At the r²SCAN+D3(BJ) level, TiNbGe [Ima2] shows a formation energy of -0.58 eV/atom. According to r²SCAN, ScMg2Au3 [P4/mmm] has a formation energy of -0.70 eV/atom. According to HSE, GaAl2PAs2 [Immm] (remark: doubtful: it includes the strain energy of another functional's geometry) has a formation energy of -0.21 eV/atom. According to GGA-PBEsol, InGaAl₂N₄ [Cm, #8] has a formation energy of -0.85 eV/atom. According to r²SCAN, Mg3N2 [P63/mmc] has a formation energy of -0.85 eV/atom. In the lab, Mg3N2 (Ia-3) shows a formation enthalpy of -115.1 kcal/mol. According to r²SCAN+rVV10, AcSbBr₆ [C2/m, #12] has a formation energy of -1.40 eV/atom. According to GGA-PBEsol, Ni₃ZnGe₂ [P6/mmm, #191] has a formation energy of -0.32 eV/atom. At the r²SCAN+rVV10 level, C10H8ClN3O2Zn [P-1] shows a formation energy of -0.27 eV/atom. According to optB88-vdW, Au₂ZnGa₃ [Pn3̄m, #224] has a formation energy of -0.20 eV/atom. According to GAM, KAlSi [P6̄m2, #187] has a formation energy of 0.42 eV/atom. According to r²SCAN, Y₆CuZn₅ [Cmmm, #65] has a formation energy of -0.35 eV/atom. According to r²SCAN, Cr5Si3B [P63/mcm] has a formation energy of -0.23 eV/atom. At the r²SCAN level, RhAuIn₂ [P2₁, #4] shows a formation energy of -0.32 eV/atom. At the r²SCAN+rVV10 level, Sc₅SnTe₅ [C2/m, #12] shows a formation energy of -1.30 eV/atom. According to r²SCAN, a random alloy of Ca₀.₉Ba₀.₁MoO₄ [I4₁/a, #88] has a formation energy of -2.75 eV/atom. At the r²SCAN level, BaLaPd₂ [P2₁/m, #11] shows a formation energy of -0.67 eV/atom. At the GGA-PBEsol level, LaSc₅Al₄ [P4/mmm, #123] shows a formation energy of -0.37 eV/atom. According to r²SCAN, Ti₃Fe [Fm3̄m, #225] has a formation energy of -0.01 eV/atom. According to r²SCAN+rVV10, Ca₂SnS₄ [Pnma, #62] has a formation energy of -1.62 eV/atom. At the r²SCAN+D3(BJ) level, Ti₃MgN₂ [P6₃/mmc, #194] shows a formation energy of -1.38 eV/atom. According to vdW-DF2, Li₂TlGaSe₄ [I4̄2m, #121] (remark: doubtful: it includes the strain energy of another functional's geometry) has a formation energy of -0.79 eV/atom. At the r²SCAN+rVV10 level, CoBi₃ [P3̄m1, #164] shows a formation energy of 0.12 eV/atom. According to r²SCAN, Pd5SnTe2 [I4/mmm] has a formation energy of -0.45 eV/atom. At the r²SCAN, corrected for spin-orbit coupling level, skutterudite iridium triarsenide shows a formation energy of -0.49 eV/atom.